| Formula | Symmetry | Method | Upper limit of the phonon spectrum [cm-1] | Highest LO phonon frequency at Γ [cm-1] | DOS-weighted average phonon frequency ω_av [cm-1] | Equivalent Debye temperature for the first phonon frequency moment [K] | Largest frequency gap in the phonon band structure [cm-1] | Energy of zero-point lattice vibrations [meV atom⁻¹] |
|---|---|---|---|---|---|---|---|---|
| Al2Ge2O7 | C2/c | r²SCAN | 1037 | 1037 | 463 | 888 | 61 | 86.1 |